DFT results

We ran DFT-r2SCAN on RhZnZr (Cmcm, No. 63) and found that its 4d-projected local density of states at the Fermi level per eV per zirconium atom is 0.69, its 4d-projected local density of states at the Fermi level per eV per rhodium atom is 0.27 and its 3d-projected local density of states at the Fermi level per eV per zinc atom is 0.011.

When FeAl6 (Cmcm) is calculated with DFT-r2SCAN, the 3d-projected local density of states at the Fermi level per eV per iron atom is 0.73 and the 3p-projected local density of states at the Fermi level per eV per aluminum atom is 0.18.